Computed values

## Ag alloyed with Te (T = 800 K)
r²SCAN results
grain boundary segregation free energy: -0.304 eV
segregation energy at the most favorable site: -0.598 eV
volume change per dissolved impurity atom: 11.681 Å³